DFT results

compound & symmetry & theory & result \\
\hline
KSbSe2 & #2 & DFT-PBE & cell volume (16 atoms) 552.3 Å³; volume per atom 34.52 Å³ \\
Hg5S4Se & I4/mmm & DFT-r2SCAN & cell volume 434.2 Å³; number of atoms in the cell 20 \\
Ba2Ga6SiGe & Amm2 & PET-OMat-S (machine-learned potential) & cell volume 462.2 Å³; number of formula units Z 2; volume per atom 23.11 Å³ \\
orthorhombic antimony selenide & - & r2SCAN+rVV10 & cell volume (Z = 4) 555.6 Å³ \\
beta-boron oxide & - & DFT-r2SCAN & cell volume 149.0 Å³; number of atoms in the cell 20 \\
zirconium osmium oxide Zr3OsO & #63 & DFT-r2SCAN & cell volume (20 atoms) 338.4 Å³ \\
KYHf2Se6 & Amm2 & DFT-PBEsol & cell volume 555.2 Å³; number of atoms in the cell 20; volume per atom 27.76 Å³ \\
bismuth niobium oxide Bi3NbO7 & #20 & MACE-MPA-0 (machine-learned potential) & cell volume 678.1 Å³; number of atoms in the cell 44 \\
Li2MnReO6 & R3 & DFT-r2SCAN & cell volume (hexagonal axes) 575.4 Å³; number of atoms in the cell 60; volume per atom 9.590 Å³ \\
Cd5S3Se2 & I-4m2 & DFT (LDA) & cell volume 497.9 Å³; number of formula units Z 2 \\
EuGe2-type strontium digermanide & - & DFT (LDA) & cell volume 71.87 Å³; number of formula units Z 1 \\
zirconium nickel arsenide ZrNiAs & #194 & DFT-PBEsol & cell volume (6 atoms) 93.72 Å³ \\
Ta-Nb compound Ta3Nb & #63 & DFT-r2SCAN & cell volume 289.4 Å³; number of formula units Z 4 \\
Mg-Ag-In compound MgAg8In2 & #12 & DFT-PBEsol & cell volume (22 atoms) 388.1 Å³ \\
LiNaB2C2 & #25 & GAM & cell volume (6 atoms) 52.88 Å³; volume per atom 8.814 Å³ \\
Yb-Ni-Cd compound YbNi4Cd & #216 & HISS & cell volume (24 atoms) 338.2 Å³ \\
In3Se2S2 & #74 & DFT-r2SCAN & cell volume (28 atoms) 719.7 Å³; volume per atom 25.71 Å³ \\
NbTa & Cmmm & PET-MAD-S 1.6 (machine-learned potential) & cell volume 72.94 Å³; number of atoms in the cell 4 \\
Ba3Zr3O12B2 & #189 & DFT-r2SCAN & cell volume (Z = 1) 289.4 Å³ \\
gallium tin selenide Ga4SnSe7 & #7 & DFT-PBEsol & cell volume (24 atoms) 629.5 Å³ \\
La-Al compound LaAl6 & #221 & MACE-MPA-0 (machine-learned potential) & cell volume 219.7 Å³; number of formula units Z 1; volume per atom 31.38 Å³ \\
TaTiS2Se2 & P3m1 & PBE+D3(BJ) & cell volume (Z = 2) 239.0 Å³ \\
rubidium potassium sodium hydride RbKNa4H6 & #12 & DFT (LDA) & cell volume (Z = 2) 395.3 Å³ \\
PdPt3GeSi3 & #6 & MACE-MPA-0 (machine-learned potential) & cell volume (Z = 1) 123.7 Å³; volume per atom 15.46 Å³ \\
Al3In3P5As & #156 & DFT-PBEsol & cell volume 278.8 Å³; number of formula units Z 1 \\
tantalum selenide Ta2Se & #129 & optB88-vdW & cell volume 116.5 Å³; number of atoms in the cell 6 \\
barium gold gallium germanide Ba2Au4GaGe3 & #115 & DFT-r2SCAN & cell volume (Z = 1) 226.8 Å³; volume per atom 22.68 Å³ \\
C24H30Cl4N4O2 & P-1 & r2SCAN+rVV10 & cell volume 633.6 Å³; number of atoms in the cell 64 \\
TaMoN & P4/nmm & DFT-r2SCAN & cell volume (Z = 2) 73.98 Å³ \\
gallium vanadium oxide Ga2VO4 & #74 & r2SCAN+rVV10 & cell volume (Z = 4) 289.2 Å³ \\
cobalt iron americium oxide CoFeAm2O6 & #14 & r2SCAN+U & cell volume 224.8 Å³; number of atoms in the cell 20 \\
Pt-Co-Al compound PtCo2Al & #119 & DFT-PBEsol & cell volume (Z = 2) 98.19 Å³ \\